Ir2 U1 [P63/mmc]
functional: r2SCAN
modulus of rigidity: 53 GPa
E-modulus: 147 GPa

ScNiRhIr [Pmmm]
functional: r2SCAN
remark: metallic, and in good metals electrons carry most of the heat
bulk-to-shear modulus ratio: 2.17
longitudinal wave velocity: 5.36 km s⁻¹
transverse wave speed cT: 2.86 km s⁻¹
average sound velocity: 3.20 km s⁻¹
Debye temperature (ΘD): 394 K
minimum lattice contribution to the thermal conductivity: 1.1 W/m·K

NaMg3(HAsO4)2(AsO4) [C2/c]
functional: r2SCAN
C44: 37.4 GPa
C55: 55.5 GPa
C66: 44.4 GPa
C15: 6.8 GPa
C25: 4.7 GPa
C35: -9.0 GPa

Bi1 La2 Pb1 (010) surface [Cmcm]
functional: RPBE
remark: on the La side of (010), next to La and Pb
RPBE energy barrier for dissociative chemisorption of N2(g): 1.07 eV
RPBE energy barrier for N2 dissociation from the molecularly adsorbed state: 1.58 eV
RPBE transition-state energy for N2 dissociation: 1.07 eV
RPBE dissociative adsorption energy of N2 (adjacent fragments): -0.80 eV

Fm-3m Mg2Ge(111) on Pna21 ZnGeN2(010)
functional: r2SCAN+rVV10
separation work: 1.58 J m⁻²
shortest interatomic distance across the interface: 1.98 Å
interface dipole: -1.63 eV

platinum digermanide [Pnnm]
functional: PBEsol
min. optical phonon freq. at Γ (imag. as negative): 73.16 cm-1

Ge21As49Te20S10 glass (at.%)
functional: r2SCAN+rVV10
remark: a learned potential made the glass
specific heat capacity in the harmonic approximation at 100 K: 0.208 J/(g K)
specific heat capacity in the harmonic approximation at 150 K: 0.252 J/(g K)
specific heat capacity in the harmonic approximation at 200 K: 0.274 J/(g K)
specific heat capacity in the harmonic approximation at 250 K: 0.285 J/(g K)
specific heat capacity in the harmonic approximation at 300 K: 0.292 J/(g K)
specific heat capacity in the harmonic approximation at 400 K: 0.299 J/(g K)

K2 Mo1 O4 Rb1 [Fmm2]
functional: r2SCAN+U
conduction-band effective mass: 3.50 m₀

Au1 Pt1 W1 [P4/nmm]
functional: r2SCAN
min. optical phonon freq. at Γ (imag. as negative): 33.44 cm-1

In1 La1 O1 Y2 [P4/mmm]
functional: r2SCAN
bulk modulus B: 79 GPa

RbCaSbBr6 [P312]
functional: HSE06
calculated VBM–CBM gap: 3.7 eV

monoclinic zirconium(IV) oxide, Ta–N complex (TaZr–NO)
functional: HSE06
remark: N_O–Ta_Zr(+8) may not be converged
pair binding energy (positive if bound) for Fermi level at the host's own trapped hole's level: -0.92 eV